formula & symmetry & theory & result \\
\hline
CoFe$_{7}$B$_{4}$ & Amm2 & SevenNet-0 (machine-learned potential) & volume of the conventional unit cell (Z = 2) 215.3 Å³; volume per atom 8.972 Å³ \\
BaAg2GeS3Se & P21 & DFT (PBEsol) & unit cell volume (16 atoms) 380.9 Å³ \\